First-principles data

[r2SCAN] Zn₄BeS₅ (I4̄m2), hole self-trapping (remark: no self-trapped carrier was found): self-trapping energy E_ST = 0.00 eV
[r2SCAN+rVV10] BaSnS3 (Pnma), self-trapped electron (remark: no self-trapped carrier was found): self-trapping energy E_ST = 0.00 eV
[r2SCAN] Sr₄O(SeO₃)Se₂ (Pm), hole self-trapping: self-trapping energy E_ST = 0.35 eV, E_t − E_v = 1.18 eV, energy cost of the lattice distortion = 0.83 eV
[r2SCAN+rVV10] 4H-gallium(II) selenide, self-trapped electron polaron (remark: no self-trapped carrier was found): self-trapping energy E_ST = 0.00 eV
[r2SCAN] antifluorite disodium sulfide, hole self-trapping: self-trapping energy E_ST = 0.32 eV, E_t − E_v = 0.87 eV, energy cost of the lattice distortion = 0.55 eV, hopping energy barrier E_hop = 0.05 eV
[r2SCAN+rVV10] Sn(IO₃)₄ (tin(IV) iodate) (P1̄), hole self-trapping: self-trapping energy E_ST = 0.45 eV, E_t − E_v = 1.68 eV, energy cost of the lattice distortion = 1.23 eV
[r2SCAN+rVV10] Bi₂Se₂S (Pnma), hole self-trapping (remark: no self-trapped carrier was found): self-trapping energy E_ST = 0.00 eV
[r2SCAN+rVV10] Sb₂S₃ (antimony(III) sulfide) (P1̄), hole self-trapping (remark: no self-trapped carrier was found): self-trapping energy E_ST = 0.00 eV
[r2SCAN+rVV10] C₆H₇N₃O₃ (P2₁2₁2₁), hole self-trapping: self-trapping energy E_ST = 0.30 eV, E_t − E_v = 1.13 eV, energy cost of the lattice distortion = 0.83 eV, hopping energy barrier E_hop = 0.18 eV
[r2SCAN+rVV10] Ba3Sr3Sb2N2 (P63/mmc), self-trapped electron (remark: no self-trapped carrier was found): self-trapping energy E_ST = 0.00 eV
[r2SCAN] cuspidine-type Pr₄Ga₂O₉, self-trapped electron polaron: self-trapping energy E_ST = 0.32 eV, trap level below the conduction band edge = 2.05 eV, energy cost of the lattice distortion = 1.73 eV
[r2SCAN] Cs₂I₄O₁₁ (P2₁/c), hole self-trapping: self-trapping energy E_ST = 0.73 eV, E_t − E_v = 2.21 eV, energy cost of the lattice distortion = 1.48 eV